amorphous Si29Sn29In26Zn16 oxide; r²SCAN+rVV10 (remark: a learned potential made the glass); electronic contribution to the dielectric constant: 3.58; static relative permittivity: 11.6
amorphous Ti₀.₈₅Bi₀.₁₅O₁.₉₂₅; r²SCAN+rVV10 (remark: a learned potential made the glass); electronic contribution to the dielectric constant: 5.70; static relative permittivity: 39.2
amorphous Si39Sb19Se31Te11; r²SCAN+rVV10 (remark: a learned potential made the glass); electronic contribution to the dielectric constant: 11.0; static relative permittivity: 16.6
amorphous Zn₀.₅₂Al₀.₂₅Ge₀.₁₅In₀.₀₈O₁.₃₁₅; r²SCAN+rVV10 (remark: a learned potential made the glass); electronic contribution to the dielectric constant: 3.46; static relative permittivity: 11.4